Within GGA-PBEsol, In3NP2 (P3m1) is found to have a unit-cell volume (Z = 1) of 131.4 Å³ and a volume per atom of 21.90 Å³.

Within GGA-PBEsol, Pt3Co2Ru2Ge2Si2 (P3m1, No. 156) is found to have a unit-cell volume (11 atoms) of 158.5 Å³.

WGa3In3O12 (R3, No. 146) was studied in DFT-LDA, where its unit-cell volume (hexagonal axes) equals 633.9 Å³ and its number of formula units Z equals 3.

Within HSEsol, Ti4Hg3SrO12 (R3, No. 146) is found to have a unit-cell volume (hexagonal axes) of 667.8 Å³ and a number of atoms in the cell of 60.